Calculated properties

cubic calcium scandate (space group Fd-3m), n-type conduction | r2SCAN+SOC | Seebeck coefficient at 900 K (doping 1e+18 per cm³): -687 μV/K | Seebeck coefficient at 900 K (doping 1e+19 per cm³): -489 μV/K | Seebeck coefficient at 900 K (doping 1e+20 per cm³): -294 μV/K | Seebeck coefficient at 900 K (doping 1e+21 per cm³): -122 μV/K
cubic double perovskite strontium magnesium tungstate, mobile holes (h⁺) | HSE06+SOC | Seebeck coefficient at 900 K (doping 1e+18 per cm³): 844 μV/K | Seebeck coefficient at 900 K (doping 1e+19 per cm³): 645 μV/K | Seebeck coefficient at 900 K (doping 1e+20 per cm³): 447 μV/K | Seebeck coefficient at 900 K (doping 1e+21 per cm³): 250 μV/K
NaInSi2O6 (space group C2/c), holes | r2SCAN+SOC | Seebeck coefficient at 900 K (doping 1e+18 per cm³): 809 μV/K | Seebeck coefficient at 900 K (doping 1e+19 per cm³): 611 μV/K | Seebeck coefficient at 900 K (doping 1e+20 per cm³): 413 μV/K | Seebeck coefficient at 900 K (doping 1e+21 per cm³): 217 μV/K
Pt3Ge (space group I4/mcm), electrons | r2SCAN+SOC (remark: The undoped crystal's own electrons and holes change the coefficient by 10 μV/K or more up to 10²⁰ per cm³ at 300 K, up to 10²¹ at 600 K and up to 10²¹ at 900 K, and the second set's often at heavier doping and lower temperature too. Those values, of which some even have their sign reversed, hang on the overlap, and on giving electrons and holes the same relaxation time. HSE06 gives these bands no gap) | Seebeck coefficient at 900 K (doping 1e+18 per cm³): 18 μV/K | Seebeck coefficient at 900 K (doping 1e+19 per cm³): 17 μV/K | Seebeck coefficient at 900 K (doping 1e+20 per cm³): 12 μV/K | Seebeck coefficient at 900 K (doping 1e+21 per cm³): -38 μV/K
ZrCl4 (space group P2/c), holes | HSE06+SOC | Seebeck coefficient at 900 K (doping 1e+18 per cm³): 820 μV/K | Seebeck coefficient at 900 K (doping 1e+19 per cm³): 622 μV/K | Seebeck coefficient at 900 K (doping 1e+20 per cm³): 424 μV/K | Seebeck coefficient at 900 K (doping 1e+21 per cm³): 228 μV/K
tetragonal platinum monosulfide (space group P4_2/mmc), n-type conduction | HSE06+SOC | Seebeck coefficient at 900 K (doping 1e+18 per cm³): -658 μV/K | Seebeck coefficient at 900 K (doping 1e+19 per cm³): -460 μV/K | Seebeck coefficient at 900 K (doping 1e+20 per cm³): -269 μV/K | Seebeck coefficient at 900 K (doping 1e+21 per cm³): -118 μV/K
CaSn2O3 (space group Pnma), electrons | HSE06+SOC | Seebeck coefficient at 900 K (doping 1e+18 per cm³): -562 μV/K | Seebeck coefficient at 900 K (doping 1e+19 per cm³): -365 μV/K | Seebeck coefficient at 900 K (doping 1e+20 per cm³): -177 μV/K | Seebeck coefficient at 900 K (doping 1e+21 per cm³): -60 μV/K
orthorhombic Ba2SrO3 (space group Immm), n-type conduction | r2SCAN+SOC | Seebeck coefficient at 900 K (doping 1e+18 per cm³): -651 μV/K | Seebeck coefficient at 900 K (doping 1e+19 per cm³): -453 μV/K | Seebeck coefficient at 900 K (doping 1e+20 per cm³): -262 μV/K | Seebeck coefficient at 900 K (doping 1e+21 per cm³): -99 μV/K
tetragonal Be5Te3Se2 (space group I-4m2), n-type conduction | r2SCAN+SOC | Seebeck coefficient at 900 K (doping 1e+18 per cm³): -608 μV/K | Seebeck coefficient at 900 K (doping 1e+19 per cm³): -410 μV/K | Seebeck coefficient at 900 K (doping 1e+20 per cm³): -223 μV/K | Seebeck coefficient at 900 K (doping 1e+21 per cm³): -84 μV/K
tetragonal AgZn2AlTe4 (space group I-42m), n-type conduction | r2SCAN+SOC | Seebeck coefficient at 900 K (doping 1e+18 per cm³): -432 μV/K | Seebeck coefficient at 900 K (doping 1e+19 per cm³): -253 μV/K | Seebeck coefficient at 900 K (doping 1e+20 per cm³): -146 μV/K
Zn(NH3)2Se4 (space group P21), holes | HSE06+SOC | Seebeck coefficient at 900 K (doping 1e+18 per cm³): 744 μV/K | Seebeck coefficient at 900 K (doping 1e+19 per cm³): 545 μV/K | Seebeck coefficient at 900 K (doping 1e+20 per cm³): 348 μV/K | Seebeck coefficient at 900 K (doping 1e+21 per cm³): 153 μV/K
CaZnF4 (space group I41/a), electrons | HSE06+SOC | Seebeck coefficient at 900 K (doping 1e+18 per cm³): -563 μV/K | Seebeck coefficient at 900 K (doping 1e+19 per cm³): -366 μV/K | Seebeck coefficient at 900 K (doping 1e+20 per cm³): -180 μV/K
tetragonal aluminum orthovanadate (space group I-4), mobile holes (h⁺) | HSE06+SOC | Seebeck coefficient at 900 K (doping 1e+18 per cm³): 859 μV/K | Seebeck coefficient at 900 K (doping 1e+19 per cm³): 660 μV/K | Seebeck coefficient at 900 K (doping 1e+20 per cm³): 462 μV/K | Seebeck coefficient at 900 K (doping 1e+21 per cm³): 263 μV/K
Y2SiO5 (space group Pnma), electrons | HSE06+SOC | Seebeck coefficient at 900 K (doping 1e+18 per cm³): -653 μV/K | Seebeck coefficient at 900 K (doping 1e+19 per cm³): -456 μV/K | Seebeck coefficient at 900 K (doping 1e+20 per cm³): -271 μV/K | Seebeck coefficient at 900 K (doping 1e+21 per cm³): -136 μV/K
hexagonal monosodium phosphoramidate (space group P6_3), mobile holes (h⁺) | HSE06+SOC (remark: The holes are so heavy that they may hop rather than move in bands, which the calculation assumes) | Seebeck coefficient at 900 K (doping 1e+18 per cm³): 849 μV/K | Seebeck coefficient at 900 K (doping 1e+19 per cm³): 651 μV/K | Seebeck coefficient at 900 K (doping 1e+20 per cm³): 452 μV/K | Seebeck coefficient at 900 K (doping 1e+21 per cm³): 251 μV/K
orthorhombic BaCaMgTe3 (space group Cmcm), n-type conduction | HSE06+SOC | Seebeck coefficient at 900 K (doping 1e+18 per cm³): -534 μV/K | Seebeck coefficient at 900 K (doping 1e+19 per cm³): -338 μV/K | Seebeck coefficient at 900 K (doping 1e+20 per cm³): -157 μV/K
hexagonal Ba3SrTa2O9 (space group P6_3/mmc), mobile holes (h⁺) | r2SCAN+SOC | Seebeck coefficient at 900 K (doping 1e+18 per cm³): 782 μV/K | Seebeck coefficient at 900 K (doping 1e+19 per cm³): 584 μV/K | Seebeck coefficient at 900 K (doping 1e+20 per cm³): 386 μV/K | Seebeck coefficient at 900 K (doping 1e+21 per cm³): 197 μV/K
Bi2ZnO4 (space group C2/m), electrons | HSE06+SOC | Seebeck coefficient at 900 K (doping 1e+18 per cm³): -622 μV/K | Seebeck coefficient at 900 K (doping 1e+19 per cm³): -424 μV/K | Seebeck coefficient at 900 K (doping 1e+20 per cm³): -231 μV/K | Seebeck coefficient at 900 K (doping 1e+21 per cm³): -71 μV/K
hexagonal lanthanum trifluoride (space group P6_3/mmc), mobile holes (h⁺) | HSE06+SOC | Seebeck coefficient at 900 K (doping 1e+18 per cm³): 764 μV/K | Seebeck coefficient at 900 K (doping 1e+19 per cm³): 566 μV/K | Seebeck coefficient at 900 K (doping 1e+20 per cm³): 369 μV/K | Seebeck coefficient at 900 K (doping 1e+21 per cm³): 184 μV/K
CuAu-I-type Ga2SbAs, n-type conduction | r2SCAN+SOC (remark: The undoped crystal's own electrons and holes change the coefficient by 10 μV/K or more up to 10¹⁸ per cm³ at 600 K and up to 10¹⁹ at 900 K, and the second set's often at heavier doping and lower temperature too. Those values hang on the gap, and on giving electrons and holes the same relaxation time. r2SCAN usually makes a gap too narrow. HSE06 gives these bands a gap of 0.47 eV) | Seebeck coefficient at 900 K (doping 1e+18 per cm³): -134 μV/K | Seebeck coefficient at 900 K (doping 1e+19 per cm³): -207 μV/K | Seebeck coefficient at 900 K (doping 1e+20 per cm³): -128 μV/K
triclinic Y3AgO6 (space group P-1), n-type conduction | r2SCAN+SOC (remark: The undoped crystal's own electrons and holes change the coefficient by 10 μV/K or more up to 10¹⁸ per cm³ at 900 K, and the second set's often at heavier doping and lower temperature too. Those values hang on the gap, and on giving electrons and holes the same relaxation time. r2SCAN usually makes a gap too narrow. HSE06 gives these bands a gap of 2.47 eV) | Seebeck coefficient at 900 K (doping 1e+18 per cm³): -712 μV/K | Seebeck coefficient at 900 K (doping 1e+19 per cm³): -536 μV/K | Seebeck coefficient at 900 K (doping 1e+20 per cm³): -339 μV/K | Seebeck coefficient at 900 K (doping 1e+21 per cm³): -150 μV/K
β-tellurium trioxide, n-type conduction | r2SCAN+SOC | Seebeck coefficient at 900 K (doping 1e+18 per cm³): -564 μV/K | Seebeck coefficient at 900 K (doping 1e+19 per cm³): -367 μV/K | Seebeck coefficient at 900 K (doping 1e+20 per cm³): -183 μV/K | Seebeck coefficient at 900 K (doping 1e+21 per cm³): -64 μV/K
monoclinic GaAlS3 (space group Cc), mobile holes (h⁺) | r2SCAN+SOC | Seebeck coefficient at 900 K (doping 1e+18 per cm³): 762 μV/K | Seebeck coefficient at 900 K (doping 1e+19 per cm³): 564 μV/K | Seebeck coefficient at 900 K (doping 1e+20 per cm³): 366 μV/K | Seebeck coefficient at 900 K (doping 1e+21 per cm³): 169 μV/K
orthorhombic SrCaMgP2 (space group Cmc2_1), n-type conduction | HSE06+SOC | Seebeck coefficient at 900 K (doping 1e+18 per cm³): -546 μV/K | Seebeck coefficient at 900 K (doping 1e+19 per cm³): -349 μV/K | Seebeck coefficient at 900 K (doping 1e+20 per cm³): -171 μV/K | Seebeck coefficient at 900 K (doping 1e+21 per cm³): -72 μV/K